DFT results

According to DFT (r2SCAN), Ga₂SiO₅ [Pnnm] has a unit cell volume of 372.2 Å³ and a number of atoms in the cell of 32.